Computed values

compound	symmetry	case	method	result
CuAlF₆	R-3, no. 148	-	PBEsol	computed band gap 1.05 eV
BaPdSc₂Se₄	Cmcm, no. 63	-	r²SCAN	formation energy -1.76 eV/atom
C₁₄H₁₆O₂Pd	C222₁, no. 20	-	r²SCAN+rVV10	mean Bader basin volume (Pd) 16.8 Å³; mean Bader basin volume (H) 6.3 Å³; mean Bader basin volume (C) 8.9 Å³; mean Bader basin volume (O) 18.4 Å³
PtTe	P42/mmc	(101) surface, 10.2 Å film	r²SCAN+SOC	surface electron affinity 4.97 eV